- HfGa₂ (space group I4₁/amd): r2SCAN meta-GGA unit-cell volume (24 atoms) 412.3 Å³
- VZrC₂ (space group R3̄m): SevenNet-l3i5 (machine-learned potential) unit cell volume (hexagonal axes, Z = 3) 132.1 Å³, volume per atom 11.01 Å³
- 4H-SiC: HSE06 hybrid DFT unit cell volume 82.09 Å³, number of atoms in the cell 8, volume per atom 10.26 Å³
- SnSi₇ (space group R3): DFT (PBE) unit-cell volume (hexagonal axes) 477.2 Å³, number of atoms in the cell 24
- Ti₂Au₂AlGa (space group P4̄m2): HSEsol+SOC unit cell volume 107.6 Å³, number of formula units Z 1, volume per atom 17.93 Å³
- KAs₃O₅ (space group C2/m): r2SCAN meta-GGA unit cell volume (36 atoms) 725.8 Å³, volume per atom 20.16 Å³
- VCo (space group Pm-3m): r²SCAN+rVV10 conventional cell volume 23.90 Å³, number of atoms in the cell 2
- Mg₂FeO₃(OH)₂ (space group P6₃/mmc): r²SCAN+rVV10 unit cell volume (20 atoms) 181.0 Å³
- RbYTe₂ (space group P6₃/mmc): r²SCAN+rVV10 unit-cell volume 294.3 Å³, number of formula units Z 2
- rutile SnO2 (space group P42/mnm): r2SCAN meta-GGA unit cell volume (Z = 2) 72.87 Å³
- MoFe₂AlN (space group P4/mmm): DFT (PBEsol) unit cell volume (5 atoms) 57.47 Å³
- SrZnGaP2 (space group R-3m): r2SCAN meta-GGA conventional cell volume (hexagonal axes, 30 atoms) 644.7 Å³
- LiCd₂InTe₄ (space group I4̄2m): optB88-vdW conventional cell volume 561.6 Å³, number of formula units Z 2
- ZrPt (space group Cmcm): r2SCAN meta-GGA conventional cell volume (8 atoms) 153.1 Å³
- tetrataenite (FeNi): r2SCAN meta-GGA cell volume V 22.38 Å³, number of atoms in the cell 2
- ZrVBr6 (space group P-31m): r²SCAN+D3(BJ) unit-cell volume 241.7 Å³, number of formula units Z 1
- Zr₆Al₂P (space group P6̄2m): DFT (PBEsol) cell volume 178.7 Å³, number of atoms in the cell 9
- CuRhSe2 (space group R-3m): r2SCAN meta-GGA cell volume (hexagonal axes, Z = 3) 205.5 Å³
- Ga₂Si₂Se₇ (space group C2/m): SCAN unit cell volume (Z = 2) 561.7 Å³
- antifluorite Mg₂C: MACE-MPA-0 (machine-learned potential) cell volume V (Z = 4) 162.5 Å³
- SnSSe (space group Cmc2₁): r²SCAN+D3(BJ) conventional cell volume (12 atoms) 296.3 Å³
- 2H-CuAlO₂: DFT (PBEsol) unit-cell volume 80.19 Å³, number of formula units Z 2
- V₃Co₇ (space group C2/m): r2SCAN meta-GGA unit-cell volume 214.4 Å³, number of formula units Z 2, volume per atom 10.72 Å³
- ReB₃ (space group P6̄m2): r2SCAN meta-GGA conventional cell volume 33.60 Å³, number of formula units Z 1
- Sr₂IrNbO₆ (space group C2/m): r2SCAN meta-GGA cell volume 252.2 Å³, number of atoms in the cell 20
- Pt2Cu2AsPS4 (space group Cm): MACE-MPA-0 (machine-learned potential) volume of the unit cell 350.0 Å³, number of atoms in the cell 20, volume per atom 17.50 Å³
- Pb4ZnS3Se2 (space group I4mm): HSE06 hybrid DFT cell volume V 529.1 Å³, number of formula units Z 2
- BaSb₂O₆ (space group P3̄1m): r2SCAN meta-GGA unit-cell volume 142.8 Å³, number of formula units Z 1, volume per atom 15.87 Å³
- Al₃VO₇ (space group R3): r2SCAN meta-GGA unit-cell volume (hexagonal axes) 314.5 Å³, number of formula units Z 3
- HfTcSi (space group P6̄2m): DFT-LDA unit-cell volume (9 atoms) 135.5 Å³
- Ti₃TaMoAl (space group I4/mmm): EAM (force field) (remark: doubtful: it relaxed to a cell whose proportions differ from the given one's by over 8%) unit-cell volume 416.0 Å³, number of formula units Z 4, volume per atom 17.33 Å³
- Ga2AlPAs2 (space group I-4m2): r2SCAN meta-GGA conventional cell volume (Z = 2) 265.3 Å³